Simulation summary

At the r2SCAN+rVV10 level, amorphous Hf53Al25Zr22 oxide (remark: a learned potential made the glass) shows a harmonic heat capacity (100 K) of 0.133 J/(g K), a harmonic heat capacity (150 K) of 0.207 J/(g K), a harmonic heat capacity (200 K) of 0.267 J/(g K), a harmonic heat capacity (250 K) of 0.313 J/(g K), a harmonic heat capacity (300 K) of 0.347 J/(g K) and a harmonic heat capacity (400 K) of 0.392 J/(g K). According to r2SCAN+rVV10, glassy Si$_{75}$N$_{25}$ (at.%, density 2.549 g/cm³) (remark: a learned potential made the glass) has a harmonic heat capacity (100 K) of 0.247 J/(g K), a harmonic heat capacity (150 K) of 0.410 J/(g K), a harmonic heat capacity (200 K) of 0.540 J/(g K), a harmonic heat capacity (250 K) of 0.639 J/(g K), a harmonic heat capacity (300 K) of 0.714 J/(g K) and a harmonic heat capacity (400 K) of 0.814 J/(g K). At the r2SCAN+rVV10 level, glassy Si$_{0.67}$La$_{0.2}$Zr$_{0.13}$O$_{1.051}$N$_{0.566}$ (remark: a learned potential made the glass) shows a harmonic heat capacity (100 K) of 0.189 J/(g K), a harmonic heat capacity (150 K) of 0.291 J/(g K), a harmonic heat capacity (200 K) of 0.377 J/(g K), a harmonic heat capacity (250 K) of 0.447 J/(g K), a harmonic heat capacity (300 K) of 0.504 J/(g K) and a harmonic heat capacity (400 K) of 0.588 J/(g K). According to r2SCAN+rVV10, amorphous Si90Y10 oxynitride with 48% N (remark: a learned potential made the glass) has a harmonic heat capacity (100 K) of 0.197 J/(g K), a harmonic heat capacity (150 K) of 0.335 J/(g K), a harmonic heat capacity (200 K) of 0.457 J/(g K), a harmonic heat capacity (250 K) of 0.562 J/(g K), a harmonic heat capacity (300 K) of 0.650 J/(g K) and a harmonic heat capacity (400 K) of 0.783 J/(g K). At the r2SCAN+rVV10 level, glassy Si$_{35}$N$_{40}$H$_{25}$ (at.%, density 2.062 g/cm³) (remark: a learned potential made the glass) shows a harmonic heat capacity (500 K) of 1.12 J/(g K) and a harmonic heat capacity (600 K) of 1.22 J/(g K). At the r2SCAN+rVV10 level, glassy As$_{35}$Sb$_{31}$Te$_{13}$Se$_{21}$ (remark: a learned potential made the glass) shows a harmonic heat capacity (100 K) of 0.195 J/(g K), a harmonic heat capacity (150 K) of 0.224 J/(g K), a harmonic heat capacity (200 K) of 0.237 J/(g K), a harmonic heat capacity (250 K) of 0.244 J/(g K), a harmonic heat capacity (300 K) of 0.248 J/(g K) and a harmonic heat capacity (400 K) of 0.251 J/(g K). At the r2SCAN+rVV10 level, glassy Ge$_{7}$Sb$_{23}$Se$_{20}$S$_{50}$ (remark: a learned potential made the glass) shows a harmonic heat capacity (500 K) of 0.372 J/(g K) and a harmonic heat capacity (600 K) of 0.376 J/(g K). According to r2SCAN+rVV10, glassy 51La$_{2}$O$_{3}$·49Nb$_{2}$O$_{5}$ (remark: a learned potential made the glass) has a harmonic heat capacity (500 K) of 0.454 J/(g K) and a harmonic heat capacity (600 K) of 0.468 J/(g K).